DFT results

Formula & Space group & Functional & Log moment slope with log volume & Hydrostatic bulk modulus [GPa] \\
\hline
Fe$_{3}$Ni & P4/mmm, No. 123 & DFT (r2SCAN) & 0.49 & 182 \\
Ti$_{4}$Mn$_{2}$Ga$_{5}$ & P2/m, No. 10 & DFT (r2SCAN) & 0.91 & 109 \\
Ba$_{3}$BiO$_{6}$ & R-3, No. 148 & DFT (r2SCAN) & 0.23 & 69.8 \\
VFe$_{6}$Al & P4/mmm, No. 123 & DFT (r2SCAN) & 0.88 & 153 \\
Ba$_{6}$In$_{2}$NF & Fm-3m, No. 225 & r²SCAN+rVV10 & 1.17 & 30.8 \\
Y$_{2}$TaPt$_{4}$Ga$_{3}$ & P-4m2, No. 115 & DFT (r2SCAN) & 5.41 & 149 \\
Y3Zn2In & P4/mmm & DFT (r2SCAN) & -2.91 & 64.0 \\
Y$_{12}$Co$_{6}$Si & Im-3, No. 204 & DFT (r2SCAN) & 2.83 & 55.6 \\
Sc6Sn2O & Fm-3m & DFT (r2SCAN) & 0.54 & 85.3 \\
Ta$_{7}$S$_{12}$ & C2/m, No. 12 & r²SCAN+rVV10 & 3.08 & 64.0 \\
Fe5Ni2 & I4/mmm & DFT (r2SCAN) & 0.55 & 184 \\
Ba$_{4}$AuIn & C2/c, No. 15 & DFT (r2SCAN) & -2.46 & 13.2 \\